At the r²SCAN with HSE06 band edges level, Zr5Si3 on SiGe(001) shows a Φ_Bn of 0.512 eV and a Φ_Bp of 0.522 eV. At the r²SCAN+rVV10 with HSE06 band edges level, Im-3m Mo(110) on Ia-3 La2O3(110) (remark: this method failed a lab check: a barrier's change between two metals on one substrate) shows a Φ_Bn of 1.21 eV and a Φ_Bp of 3.70 eV. According to r²SCAN+rVV10 with HSE06 band edges, I4/mmm TiGa3 (112)/Ima2 Ca2Ga2O5 (010) (remark: this method failed a lab check: a barrier's change between two metals on one substrate) has a Φ_Bn of 0.63 eV and a Φ_Bp of 3.37 eV. At the r²SCAN with HSE06 band edges level, PdCoO2 on 6H-SiC(000-1) (remark: this method failed its lab check) shows a Φ_Bn of 0.88 eV and a Φ_Bp of 2.03 eV. At the r²SCAN with HSE06 band edges level, LaS on α-Ga2O3(0001) (remark: this method failed its lab check) shows a Φ_Bn of 0.22 eV and a Φ_Bp of 4.40 eV. At the r²SCAN+rVV10 with HSE06 band edges level, Fm-3m ThN (100)/Pnma BaCu2S2 (100) (remark: this method failed a lab check: a barrier's change between two metals on one substrate) shows a Φ_Bn of 0.937 eV and a Φ_Bp of 1.09 eV. At the r²SCAN+rVV10 with HSE06 band edges level, P63/mcm Sc5Si3(0001) on P-3m1 La2O3(0001) (remark: this method failed a lab check: a barrier's change between two metals on one substrate) shows a Φ_Bn of 1.71 eV and a Φ_Bp of 3.56 eV. According to r²SCAN with HSE06 band edges, the Cr3Si–Si (001) interface, with Au segregated at the interface (remark: this method failed its lab check) has a Φ_Bn of 0.57 eV and a Φ_Bp of 0.55 eV. At the r²SCAN with HSE06 band edges level, the PdAs2–AlN (000-1) interface (remark: this method failed its lab check) shows a Φ_Bn of 2.91 eV and a Φ_Bp of 2.70 eV. According to r²SCAN+rVV10 with HSE06 band edges, Pm-3m MgAu (110)/P63/mmc Zr2N2S (0001) (remark: this method failed a lab check: a barrier's change between two metals on one substrate) has a Φ_Bn of -0.02 eV and a Φ_Bp of 1.45 eV. At the r²SCAN with hybrid band edges level, Al0.6Ga0.4O1.5 in contact with SiGe3 (remark: a learned potential made the glass; this method failed its lab check) shows a conduction band offset (Al0.6Ga0.4O1.5 relative to SiGe3) of 1.166 eV and a valence band offset (hole barrier) of 4.102 eV. At the r²SCAN+rVV10 with HSE06 band edges level, Fm-3m Au (110)/C2/m MgMoO4 (110) (remark: this method failed a lab check: a barrier's change between two metals on one substrate) shows a Φ_Bn of 1.58 eV and a Φ_Bp of 3.54 eV.